Computed values

Formula & Space group & Case & Theory & r2SCAN Boltzmann-transport lattice thermal conductivity κ$_{lat}$ at 300 K, averaged over x, y and z, with the mass of one element artificially changed [W/m-K] & Orientationally averaged lattice thermal conductivity κ$_{l}$ at 300 K with monoisotopic elements and mass substitution on one species (Peierls–Boltzmann equation, r2SCAN) [W/m-K] & Mean fractional linewidth ⟨Γ/ω⟩ at T = 300 K from the phonon BTE (r2SCAN, one element assigned a different mass) [%] & Share of κ$_{lat}$ due to interband phonon tunnelling at 300 K (r2SCAN, Boltzmann equation, mass substitution on one element) [%] & r2SCAN BTE 4ph share of heat-carrying phonon scattering at T = 300 K with mass substitution on one element [%] & Phonon MFP at 50% κ$_{L}$ accumulation at 300 K from the r2SCAN BTE with the atomic mass of one element modified [nm] \\
\hline
CsGa$_{2}$O$_{4}$Rb & Pbca, no. 61 & temperature: 300, mass of: Cs, mass: 85.5 & Boltzmann equation in r²SCAN+rVV10, with Cs's mass set to 85.5 & 1.50 & 1.51 & 4.35 & 43.05 & 17.8 & 16.3 \\